Calculated properties

WVSi₂ (Pmc2₁, No. 26) | SevenNet-0 (machine-learned potential) | unit cell volume: 110.3 Å³ | number of atoms in the cell: 8
Ni₃PtPd₃Al (C2/c, No. 15) | EAM (force field) | unit cell volume: 433.9 Å³ | number of atoms in the cell: 32
HfNbCN (Pmma, No. 51) | r²SCAN | unit cell volume (8 atoms): 92.04 Å³
Ti₃Fe₂Ga (P4/mmm, No. 123) | MACE-MPA-0 (machine-learned potential) | unit cell volume (Z = 1): 82.68 Å³
orthorhombic indium(II) sulfide | r²SCAN+rVV10 | unit cell volume (Z = 4): 189.4 Å³
Sc₇Ge₂Te₂ (Imm2, No. 44) | PBEsol | unit cell volume (22 atoms): 475.9 Å³
Sr2FeO2Br2 (I4/mmm) | PBE+D3(BJ) | unit cell volume: 272.3 Å³ | number of atoms in the cell: 14
Li2CuO3 (C2/m) | r²SCAN | unit cell volume: 199.4 Å³ | number of atoms in the cell: 24
NbMo₃N₂ (P4mm, No. 99) | PBEsol | unit cell volume (6 atoms): 71.58 Å³
TcMnGa₂ (Fm3̄m, No. 225) | r²SCAN | unit cell volume: 223.5 Å³ | number of atoms in the cell: 16
Zr4Ta (P-1) | EAM (force field) | unit cell volume: 109.1 Å³ | number of formula units Z: 1
Ag₃TeSe₃Br (R3m, No. 160) | PET-OMat-S (machine-learned potential) | unit cell volume (hexagonal axes, Z = 3): 709.4 Å³ | volume per atom: 29.56 Å³
Hf₃RhPd₂Al₃ (P6̄2m, No. 189) | r²SCAN | unit cell volume (Z = 1): 154.8 Å³ | volume per atom: 17.20 Å³
M-YTaO4 (C2/c) | PBE | unit cell volume: 301.0 Å³ | number of formula units Z: 4 | volume per atom: 12.54 Å³
Ti2Al (Pnma) | r²SCAN | unit cell volume (12 atoms): 198.3 Å³ | volume per atom: 16.52 Å³
HgPAs (R3m, No. 160) | PET-OMat-S (machine-learned potential) (remark: doubtful: it relaxed to a cell whose proportions differ from the given one's by over 8%) | unit cell volume (hexagonal axes, Z = 3): 250.8 Å³
TaRh2Cu (Fm-3m) | HISS+SOC | unit cell volume (16 atoms): 223.3 Å³
Sc₂TlC (R3m, No. 160) | PBEsol | unit cell volume (hexagonal axes, 12 atoms): 217.8 Å³
K₃TiMnFeAs₄ (Aem2, No. 39) | r²SCAN+rVV10 | unit cell volume: 1114 Å³ | number of atoms in the cell: 40
N₂H₃I₃ (P2₁/m, No. 11) | r²SCAN+rVV10 | unit cell volume: 325.0 Å³ | number of atoms in the cell: 16 | volume per atom: 20.31 Å³
CsBaTa2S6 (P-3m1) | r²SCAN | unit cell volume (20 atoms): 509.8 Å³ | volume per atom: 25.49 Å³
RbSc(SeO₃)₂ (P6₃mc, No. 186) | HSE06+D3 | unit cell volume (Z = 2): 321.4 Å³ | volume per atom: 16.07 Å³
La₂PdSi₃ (C2, No. 5) | HSEsol | unit cell volume: 254.0 Å³ | number of formula units Z: 2 | volume per atom: 21.17 Å³
Sc₅Pt₂Au₃PbSn₂Bi₂ (Imm2, No. 44) | HSE06 | unit cell volume (30 atoms): 682.2 Å³